Formula & Space group & Case & Theory & r2SCAN electron-phonon resistivity at 300 K, SOC-corrected where applicable [μΩ cm] & Smallest principal value of the phonon-limited resistivity tensor at 300 K [μΩ cm] & Electrical resistivity anisotropy ratio (max/min) & r2SCAN electron mean free path at 300 K, including any spin-orbit correction [nm] & Electron Drude lifetime τD at T = 300 K from r2SCAN, with spin–orbit correction if any [fs] & r2SCAN resistivity of a square wire of width 8 nm at 300 K, including any spin-orbit correction [μΩ cm] \\
\hline
orthorhombic YSn2 & Cmcm & spin-orbit: if heavy & the Boltzmann equation for a metal (on r²SCAN's electron-phonon coupling, with PBEsol's spin-orbit correction) & 22.32 & 16.06 & 2.06 & 7.8 & 9.1 & 30.4 \\